Computed values

MnSb4S7 in C2/m was studied in r2SCAN+rVV10, where its electric field gradient (EFG) Vzz at manganese nuclei equals -4.98 ×10²¹ V/m², its asymmetry parameter η of the Mn EFG tensor equals 0.09, its size of the Mn NMR quadrupolar coupling CQ equals 39.7 MHz and its highest ν_NQR(Mn) equals 11.9 MHz.